DFT results

formula  symmetry  case  theory  electron mass in HSE06, in the lightest direction [mₑ]  electron mass in HSE06, in the heaviest direction [mₑ]  assured density-of-states mass of the electrons in HSE06 [mₑ]  complexity factor of the electrons in HSE06  assured complexity factor of the electrons in HSE06  least vertical distance from the electrons' band to the next, near its edge, in HSE06 [eV]
Ag2MgTe2  No. 43  carriers: both  HSE  0.13  0.13  0.12  0.9  0.9  0.31